DFT results

Compound & Space group & Method & Remark & Result \\
\hline
CdI & P63/mmc & HSE06+D3 & - & unit cell volume (8 atoms) 284.6 Å³ \\
CdRuY2 & P4/mmm & r2SCAN+rVV10 & - & unit cell volume 90.20 Å³; number of atoms in the cell 4 \\
α-BiB3O6 & C2 & revPBE+D3 & - & cell volume V (20 atoms) 224.0 Å³; volume per atom 11.20 Å³ \\
AsSc4Te2Ti & P2/m & HSE & not the ground state & unit-cell volume 191.1 Å³; number of atoms in the cell 8; volume per atom 23.88 Å³ \\